r2SCAN meta-GGA predicts that ScLiB₂C₂ (P-6m2) has a volume of the conventional unit cell (6 atoms) of 50.16 Å³ and a volume per atom of 8.360 Å³.
PET-OMat-S (machine-learned potential) predicts that Al₃Co₃Nb₂TaLi₃ (Cc) has a volume of the conventional unit cell of 654.7 Å³, a number of atoms in the cell of 48 and a volume per atom of 13.64 Å³.
r2SCAN+U predicts that Tutton salt Rb₂Co(SeO₄)₂·6H₂O has a volume of the conventional unit cell (Z = 2) of 721.7 Å³.
r2SCAN meta-GGA gives PrIr4B4 (P42/n) a volume of the conventional unit cell of 234.2 Å³ and a number of atoms in the cell of 18.